DFT results

Formula	Symmetry	Case	Functional	Remark	Result
tetragonal Ni₁₂RhGe₃	P4/mmm	-	r²SCAN	-	ρλ along the worst axis 24.3 ×10⁻¹⁶ Ω m²; current spin polarisation P 27 %
monoclinic Y₆Sb₅Se	C2/m	-	r²SCAN	-	lattice parameter along the a axis 7.529 Å; unit cell dimension b 13.02 Å; length of lattice vector c 7.520 Å
tetragonal BeCdSn₂P₄	I4̄	-	r2SCAN+SOC	-	intrinsic thermopower at 600 K -209 μV/K; intrinsic thermopower at 900 K -89 μV/K
monoclinic Y₂ScSb₃	C2/m	-	HSE	-	calculated band gap including spin-orbit coupling 0.00 eV
4H-carborundum	-	silicon vacancy complexed with a substitutional titanium impurity at the silicon site	HSE	Ti_Si–v_Si(-1) can rearrange into a lower defect; Ti_Si–v_Si can rearrange into a lower defect; v_Si can rearrange into a lower defect	pair binding energy for (Ti_Si–V_Si)⁻¹ formed from Ti_Si⁰ + V_Si⁻¹ (positive means attraction) 0.19 eV
ZrSiSb	P4/nmm	-	r²SCAN	-	bulk elastic modulus 112 GPa
monoclinic TaWReS₆	Cm	sheet, 3L	r2SCAN+D3(BJ)	-	cleaving energy 0.5 J/m2
FrSbO3	R-3	-	r2SCAN+rVV10	-	elastic modulus c15 5.0 GPa